Cd₃Hg₃S₄Te₂ (P3m1, no. 156)
functional: DFT (r2SCAN)
remark: without LO-TO splitting
highest zone-center phonon frequency: 277 cm-1

Pb₃HgSe₄ (P4/mmm, no. 123)
functional: PET-OMat-S (machine-learned potential)
lowest optical phonon at the zone centre (negative if imaginary): -31.89 cm⁻¹